{"compound": "LaHBr2", "space_group": "P6_3/mmc", "method": "GW (G0W0@r2SCAN)", "Z(VBM)": 0.79, "quasi-particle pole strength at the conduction band bottom": 0.78}